Simulation summary

Task: estimate the r²SCAN result for LaSbS2F2 (Pmn21) (+0.75% biaxial strain in the (001) plane).
Answer: energy relative to the unstrained cell 0.747 meV/atom and mean in-plane stress, positive in tension 0.791 GPa